{"compound": "silicon carbide (SiC)", "space_group": "P-4m2, no. 115", "method": "MS-B86bl", "cell volume V [Å³]": 84.83, "number of formula units Z": 4, "volume per atom [Å³]": 10.60}
{"compound": "HfAg2In", "space_group": "F-43m", "method": "SCAN", "unit cell volume (Z = 4) [Å³]": 302.0}
{"compound": "Zr2InZn", "space_group": "P4/mmm, no. 123", "method": "r2SCAN+SOC", "volume of the conventional unit cell [Å³]": 80.31, "number of atoms in the cell": 4}
{"compound": "Pb3S2Se", "space_group": "P2/m, no. 10", "method": "PET-OMat-S (machine-learned potential)", "unit cell volume [Å³]": 336.9, "number of atoms in the cell": 12}
{"compound": "YLiGe", "space_group": "P6_3mc, no. 186", "method": "PBEsol", "cell volume [Å³]": 116.5, "number of formula units Z": 2, "volume per atom [Å³]": 19.42}
{"compound": "La12Cu11MnO36", "space_group": "P-1, no. 2", "method": "HSE06", "unit cell volume (60 atoms) [Å³]": 688.2}
{"compound": "Sr2MgTeO6", "space_group": "C2/m", "method": "r2SCAN", "unit cell volume (Z = 2) [Å³]": 248.4}
{"compound": "IrCo3", "space_group": "Cmmm, no. 65", "method": "MACE-MPA-0 (machine-learned potential)", "unit cell volume (8 atoms) [Å³]": 96.44}
{"compound": "Ba2Ca2SbTe2Cl", "space_group": "I4/mmm, no. 139", "method": "PBEsol", "volume of the unit cell [Å³]": 577.6, "number of atoms in the cell": 16, "volume per atom [Å³]": 36.10}
{"compound": "epsilon-dititanium nitride", "method": "HSE06", "cell volume [Å³]": 72.41, "number of atoms in the cell": 6}
{"compound": "HoCCl6", "space_group": "C2/m, no. 12", "method": "r2SCAN+rVV10", "unit-cell volume (Z = 4) [Å³]": 873.3, "volume per atom [Å³]": 27.29}
{"compound": "Ho5Ni2Bi", "space_group": "I4/mcm, no. 140", "method": "r2SCAN", "unit cell volume [Å³]": 773.8, "number of formula units Z": 4, "volume per atom [Å³]": 24.18}
{"compound": "Heusler Pd2ZrAl", "space_group": "Fm-3m, no. 225", "method": "RPBE", "unit-cell volume (16 atoms) [Å³]": 275.4, "volume per atom [Å³]": 17.21}
{"compound": "Pb2ClF5", "space_group": "I4mm", "method": "PBEsol", "conventional cell volume (16 atoms) [Å³]": 389.1}
{"compound": "molybdenum(VI) oxide (MoO3)", "space_group": "P6_322, no. 182", "method": "LDA", "volume of the unit cell [Å³]": 92.16, "number of atoms in the cell": 8}
{"compound": "Sr6In2NF", "space_group": "Fm-3m, no. 225", "method": "r2SCAN+rVV10", "cell volume V [Å³]": 1164, "number of formula units Z": 4}
{"compound": "CaAg3", "space_group": "Pm-3m, no. 221", "method": "PBEsol", "conventional cell volume [Å³]": 78.90, "number of atoms in the cell": 4}
{"compound": "Zn2AsBr", "space_group": "P3m1, no. 156", "method": "LDA", "unit cell volume [Å³]": 94.82, "number of atoms in the cell": 4, "volume per atom [Å³]": 23.71}
{"compound": "SrSc2HfO6", "space_group": "Imm2, no. 44", "method": "SevenNet-0 (machine-learned potential)", "unit cell volume (Z = 2) [Å³]": 258.9}
{"compound": "Sr5GdYAl(BNO2)(BO3)5", "space_group": "P1, no. 1", "method": "r2SCAN", "volume of the unit cell [Å³]": 383.4, "number of formula units Z": 1}
{"compound": "BaHBr2", "space_group": "P2/m, no. 10", "method": "PET-OMat-S (machine-learned potential)", "unit-cell volume [Å³]": 240.5, "number of atoms in the cell": 8}
{"compound": "Hf3Ta3GeSi2", "space_group": "P-62m, no. 189", "method": "HSE06", "cell volume [Å³]": 160.0, "number of formula units Z": 1, "volume per atom [Å³]": 17.77}
{"compound": "Zr3Cu", "space_group": "Pm-3m, no. 221", "method": "optB88-vdW", "unit cell volume [Å³]": 79.56, "number of formula units Z": 1}
{"compound": "CaTiCu2Ge", "space_group": "I-4m2, no. 119", "method": "r2SCAN", "volume of the unit cell (10 atoms) [Å³]": 175.3}
{"compound": "NbMoCo", "space_group": "I4mm", "method": "PBEsol", "volume of the conventional unit cell [Å³]": 85.16, "number of formula units Z": 2}
{"compound": "PbSi7C5Ge3", "space_group": "Pm, no. 6", "method": "LDA", "unit cell volume [Å³]": 228.7, "number of atoms in the cell": 16}
{"compound": "cubic tin(II) telluride", "method": "r2SCAN", "unit cell volume [Å³]": 258.5, "number of atoms in the cell": 8}
{"compound": "BaCoO3", "space_group": "R-3m", "method": "r2SCAN", "unit cell volume (hexagonal axes, 60 atoms) [Å³]": 746.4}
{"compound": "Mn2OsSi", "space_group": "Pmmm", "method": "PBEsol", "remark": "doubtful", "unit-cell volume (Z = 1) [Å³]": 47.76, "volume per atom [Å³]": 11.94}
{"compound": "L11 CoPt", "method": "PBEsol", "cell volume (hexagonal axes) [Å³]": 78.30, "number of formula units Z": 3}
{"compound": "RbKBa4SbAsO2", "space_group": "Pmma", "method": "r2SCAN+rVV10", "cell volume [Å³]": 598.6, "number of formula units Z": 2}
{"compound": "Co2NiPtCu6", "space_group": "Pm, no. 6", "method": "HSE06", "remark": "doubtful: the cell isn't fully relaxed", "conventional cell volume [Å³]": 125.3, "number of atoms in the cell": 10}